| formula | symmetry | system | method | result |
|---|---|---|---|---|
| InTi2N MAX phase | - | spin-orbit: if heavy | r2SCAN | r2SCAN electron-phonon resistivity at 300 K in the lowest-resistivity direction, including any SOC correction 32.80 μΩ cm; ratio of worst-direction to best-direction resistivity in r2SCAN, after any SOC correction 1.09; phonon-limited resistivity at 77 K from the Ziman formula (r2SCAN, including any spin-orbit correction) 2.90 μΩ cm; r2SCAN phonon-limited temperature coefficient of resistivity α at 300 K with any correction for spin-orbit coupling 0.424 % per K; τ_Drude (300 K, r2SCAN, SOC-corrected where applicable) 12.6 fs; plasma frequency (r2SCAN, with any SOC correction) 3.40 eV |
| Sc2YO4 | Cmcm | - | r2SCAN | r2SCAN electron-phonon resistivity at 300 K in the lowest-resistivity direction, including any SOC correction 25.93 μΩ cm |